compound	symmetry	case	method	result
cubic LiVPtHg	F-43m, no. 216	-	optB88-vdW	average volume per atom 15.7 Å^3/atom
monoclinic GeTeS	Cc, no. 9	-	r²SCAN+rVV10	formation energy -0.20 eV/atom
tetragonal NiC4N6	P42/mnm, no. 136	-	r²SCAN and HSE06	wavenumber ν̃ of the most intense IR line 2274 cm⁻¹; integrated molar absorption coefficient of the strongest IR band 4291 km/mol; sum of infrared (IR) band intensities 6137 km/mol; highest LO frequency of the IR-active modes 2353 cm⁻¹
tetragonal Au3AsTe4	I-42m, no. 121	under biaxial strain of +1.5% in the (001) plane	DFT (PBEsol)	wavenumber of the lowest-lying optical phonon at the Brillouin zone centre (negative if imaginary) 26.59 cm⁻¹
monoclinic Zr32N43	C2/m, no. 12	-	DFT (r2SCAN)	D_calc 5.84 g/cm3; energy above the convex hull of competing phases 38 meV/atom; cohesive energy per atom 6.93 eV/atom; density of states at the Fermi level 0.07 per eV per atom
monoclinic LaVO4	P21/c, no. 14	-	DFT (r2SCAN)	heat capacity per unit mass at 300 K 0.449 J/g·K
La5CoAg2	Pbam	-	DFT (r2SCAN)	plasma energy 2.05 eV; r.m.s. Fermi speed 2.05 ×10⁵ m/s; ρλ 26.0 ×10⁻¹⁶ Ω m²; ħω_p,min 1.65 eV; ω_p,max 2.46 eV; product of resistivity and electron mean free path along the most favourable axis 20.1 ×10⁻¹⁶ Ω m²
tetragonal WB (103) surface	-	top layer W, then W and B	DFT (r2SCAN)	change in distance of the outermost W atoms from the slab midplane on relaxation -0.22 angstrom